Simulation summary

Crystal  Space group  Functional  Energy of the lowest non-ferromagnetic order relative to the ferromagnetic state [meV per magnetic atom]
FePO4  C2  r²SCAN+U  -8